Q: What does r²SCAN+rVV10 give for SnNbO3 [Fd-3m]?
A: The magnetic moment is 0.02 μB per atom.

Q: What does r²SCAN+rVV10 give for CsLiAc2S4 [Cmcm]?
A: The field gradient Vzz (Cs) is -3.60 ×10²¹ V/m², the field gradient's asymmetry (Cs) is 0.17, the quadrupole coupling size (Cs) is 0.299 MHz, the highest NQR line (Cs) is 0.064 MHz, the field gradient Vzz (Li) is -0.055 ×10²¹ V/m² and the field gradient's asymmetry (Li) is 0.63.

Q: What does PET-OMat-S (machine-learned potential) give for a neutral C vacancy (site 1 of 3) in HfTi4C5 [R-3m] (40-atom cell, from the pure elements)?
A: The formation energy is 0.88 eV.

Task: estimate the r2SCAN meta-GGA result for EuCdPb [P63mc].
Answer: formation energy -0.57 eV per atom

Task: estimate the r²SCAN+rVV10 result for CsMnAmSe3 [Cmcm].
Answer: energy above hull 19 meV/atom, cohesive energy 4.01 eV/atom, density 5.91 g/cm³ and formation energy with spin-orbit coupling -1.530 eV/atom

Q: What does r2SCAN meta-GGA give for BaGa2GeS6 [P1]?
A: The highest polar longitudinal frequency is 419 cm-1.

Task: estimate the r²SCAN+U result for LaCrWO6 [P-31c].
Answer: elastic constant (C11) 262 GPa, elastic constant (C12) 131 GPa, elastic constant (C13) 102 GPa, elastic constant (C33) 176 GPa, elastic constant (C44) 54.0 GPa and elastic constant (C15) 23.2 GPa

Q: What does derived from AMSET without the carriers' screening of phonons (r²SCAN's bands fitted to HSE06's, with spin-orbit coupling), and from the phonons' Boltzmann equation (r²SCAN+rVV10) give for Bi2TeS2 [R3m]?
A: The peak figure of merit with electrons at 600 K for the lattice scaled from 300 K is 0.218.

Q: What does r²SCAN with HSE06 band edges give for Sn_In in AgIn(SO4)2 [C2/m] (in the growth that favours it most)?
A: The formation energy with Fermi level at valence band top (charge +1) is -1.52 eV, the formation energy with Fermi level at valence band top (charge 0) is 1.32 eV and the formation energy with Fermi level at valence band top (charge -1) is 3.43 eV.

Task: estimate the HSE06 hybrid DFT result for La3AlO6 [Cmc21].
Answer: calculated band gap 5.84 eV

Q: What does r2SCAN meta-GGA give for NaMgMn2GeAs [P4mm]?
A: The volume is 18.8 Å³ per atom.

Q: What does r²SCAN with HSE06 band edges give for C_N in w-BN?
A: The zero phonon line (electron capture at charge 0) is 5.36 eV, the relaxation energy (electron capture at charge 0) is 0.33 eV, the mean phonon energy (electron capture at charge 0) is 135 meV, the lower bound on the Huang Rhys factor (electron capture at charge 0) is 2.4, the classical barrier to nonradiative capture (electron capture at charge 0) is 19.16 eV and the emission peak if radiative (electron capture at charge 0) is 5.03 eV.

Task: estimate the r²SCAN with HSE06 band edges result for S_In in YIn3S6 [P21/m] (site 2e at 0.6 0.25 0.17, in the growth that favours it most).
Answer: formation energy with Fermi level at valence band top (charge +3) -0.48 eV, formation energy with Fermi level at valence band top (charge +2) 0.36 eV, formation energy with Fermi level at valence band top (charge +1) 0.57 eV, formation energy with Fermi level at valence band top (charge 0) 1.55 eV and formation energy with Fermi level at valence band top (charge -1) 2.17 eV

Q: What does r2SCAN meta-GGA give for RhPd2AgIn4 [R-3m]?
A: The bulk modulus is 123 GPa.

Q: What does r2SCAN meta-GGA give for In2O(AsO4) [P-1]?
A: The volume is 13.3 Å³ per atom.

Q: What does DFT (PBEsol) give for SrYCuS2Se [Cmcm]?
A: The electron effective mass is 0.77 electron masses.